Calculated properties

When orthorhombic AgNbRb$_2$Se$_4$ (Fddd) is calculated with derived from G0W0 from HSE06, the widening of HSE06's gap by G0W0 is 0.72 eV.